r2SCAN with HSE06 band edges gives S on In's site in CaIn2S4 (Cccm) (remark: further charges may be stable) a zero phonon line (electron capture at charge 0) of 1.85 eV, a relaxation energy (electron capture at charge 0) of 0.62 eV, a mean phonon energy (electron capture at charge 0) of 29 meV, a lower bound on the Huang Rhys factor (electron capture at charge 0) of 21.7, a classical barrier to nonradiative capture (electron capture at charge 0) of 0.61 eV and an emission peak if radiative (electron capture at charge 0) of 1.23 eV. DFT (PBEsol) gives monoclinic Ce2CuAuO2S2 (P21/m) (keeping the Ce2CuAgO2S2 lattice) a mean distance to the nearest neighbour of 2.394 Å and a mean distance from the Au site to its 6 nearest neighbours of 2.698 Å.